Calculated properties

crystal	symmetry	theory	result
trigonal CoPtCu4	P-3m1	EAM (force field)	volume of the conventional unit cell (Z = 1) 72.41 Å³; volume per atom 12.07 Å³
B3 beryllium monosulfide	-	DFT (r2SCAN)	volume of the conventional unit cell 116.1 Å³; number of atoms in the cell 8; volume per atom 14.52 Å³
orthorhombic FrCu2Cl3	Cmcm	r2SCAN+rVV10	volume of the conventional unit cell (24 atoms) 604.3 Å³
orthorhombic HgBi2	Fmmm	DFT-PBE	volume of the conventional unit cell 775.6 Å³; number of formula units Z 8